Simulation summary

Within DFT (r2SCAN), LiNbRuSn (space group F-43m) is found to have a unit cell volume (16 atoms) of 250.7 Å³ and a volume per atom of 15.67 Å³.
Ta2GeSeTe (space group P3m1) was studied in r²SCAN+rVV10, where its unit cell volume (5 atoms) equals 112.1 Å³.
Within MACE-MPA-0+D3(BJ) (machine-learned potential), MnSe (space group I-4m2) (remark: doubtful) is found to have a cell volume V (4 atoms) of 101.2 Å³.
Within r²SCAN+rVV10, YTh2As2Se (space group Immm) is found to have a unit cell volume (12 atoms) of 310.1 Å³.
Within DFT (PBEsol), BaMo6S8 (space group R-3) is found to have a unit cell volume (hexagonal axes) of 851.5 Å³, a number of atoms in the cell of 45 and a volume per atom of 18.92 Å³.
Within DFT (PBEsol), Sn2SiSe3S (space group Cc) is found to have a cell volume of 765.4 Å³ and a number of formula units Z of 4.
Cs2SrPbCl6 (space group P4/mmm) was studied in PBEsol+D3, where its conventional cell volume equals 347.6 Å³ and its number of formula units Z equals 1.
Within DFT (r2SCAN), CrMoRu6Al4 (space group Amm2) is found to have a cell volume (Z = 2) of 324.4 Å³.
Within AM05, CuSn (space group P6/mmm) is found to have a volume of the unit cell (6 atoms) of 112.4 Å³ and a volume per atom of 18.73 Å³.
Within BEEF-vdW, C5H3I2N (space group Fmm2) is found to have a unit cell volume (Z = 4) of 843.8 Å³ and a volume per atom of 19.18 Å³.
SrLa4Si3O13 (space group P6_3) was studied in DFT (r2SCAN), where its unit cell volume (Z = 2) equals 591.4 Å³.
Within r²SCAN+rVV10, NaCuTe (space group I4mm) is found to have a conventional cell volume of 530.9 Å³ and a number of atoms in the cell of 24.
Within MACE-MPA-0 (machine-learned potential), BaAl2SnO6 (space group P4/mmm) is found to have a cell volume V (Z = 1) of 113.4 Å³.
Within DFT (r2SCAN), HfNb2Mo5 (space group I4/mmm) is found to have a unit cell volume (Z = 2) of 266.7 Å³.
Within vdW-DF-C09, LiAlSe2 (space group P-4m2) is found to have a volume of the unit cell of 91.71 Å³, a number of formula units Z of 1 and a volume per atom of 22.93 Å³.
Within revPBE0, RbNa2ReO4 (space group I-4) is found to have a volume of the unit cell (16 atoms) of 282.3 Å³.
Within DFT (r2SCAN), SrCu2F6 (space group C2/m) is found to have a unit cell volume of 261.5 Å³ and a number of atoms in the cell of 18.
Within r²SCAN+rVV10, LaIrSe3 (space group Pnma) is found to have a unit cell volume of 441.6 Å³ and a number of formula units Z of 4.
Within CAM-B3LYP, AcAgOSe (space group P4/nmm) is found to have a cell volume (Z = 2) of 176.0 Å³.
MnCo3B2 (space group Fmm2) was studied in DFT (PBEsol), where its cell volume equals 205.7 Å³, its number of formula units Z equals 4 and its volume per atom equals 8.570 Å³.
Nb3P (space group I-42m) was studied in DFT (r2SCAN), where its volume of the conventional unit cell equals 527.5 Å³ and its number of formula units Z equals 8.
Within r²SCAN+rVV10, Ba4HfS6 (space group R-3c) is found to have a conventional cell volume (hexagonal axes, Z = 6) of 1861 Å³.
Within DFT (PBEsol), NaAgCl2 (space group P4/mmm) is found to have a volume of the conventional unit cell (Z = 1) of 83.02 Å³.
inverse perovskite Ca3PbO was studied in DFT (r2SCAN), where its unit cell volume equals 113.1 Å³, its number of formula units Z equals 1 and its volume per atom equals 22.63 Å³.
CsRbNi18In16Sb4 (space group R3m) was studied in r²SCAN+rVV10, where its volume of the conventional unit cell (hexagonal axes) equals 2383 Å³ and its number of formula units Z equals 3.
TaNi6Ga (space group P4/mmm) was studied in DFT (PBEsol), where its conventional cell volume (8 atoms) equals 91.37 Å³ and its volume per atom equals 11.42 Å³.
Within DFT (PBE), La3Ge2N3O4 (space group Immm) is found to have a unit cell volume of 311.8 Å³ and a number of atoms in the cell of 24.
Mg4ZnS2Te3 (space group Imm2) was studied in DFT (r2SCAN), where its cell volume equals 559.0 Å³, its number of formula units Z equals 2 and its volume per atom equals 27.95 Å³.
Within DFT (PBEsol), Ga3Al5N3As5 (space group Cm) is found to have a unit cell volume of 590.7 Å³ and a number of atoms in the cell of 32.
Within r²SCAN0, cubic Laves phase TaCo2 is found to have a unit-cell volume (24 atoms) of 329.8 Å³.
Within MACE-MPA-0 (machine-learned potential), Ge2ZrTiO6 (space group I4mm) is found to have a unit cell volume of 283.5 Å³ and a number of formula units Z of 2.
Within DFT (r2SCAN), MgMn2Ni4Al (space group P4/mmm) is found to have a cell volume V of 99.44 Å³, a number of atoms in the cell of 8 and a volume per atom of 12.43 Å³.